DFT results

r2SCAN gives Zr4Co3Ni in Im-3m a cell volume V (16 atoms) of 263.5 Å³ and a volume per atom of 16.47 Å³. r2SCAN+rVV10 predicts that Ir3Rh2AgSb4Te2Se6 in P3 has a cell volume V of 748.8 Å³ and a number of formula units Z of 2.